Computed values

InReO4 in C2/c; r²SCAN; volume of the conventional unit cell (Z = 4) 421.0 Å³; volume per atom 17.54 Å³